| compound | symmetry | functional | atomic volume [Å^3/atom] |
|---|---|---|---|
| Bi4In2S9 | P-3c1 | r2SCAN+rVV10 | 25 |
| Ag3Au6Ge | P21/m | r2SCAN | 18 |
| SrV2O4 | P21/c | r2SCAN+U | 11 |
| MoSnSb | Fddd | r2SCAN | 21 |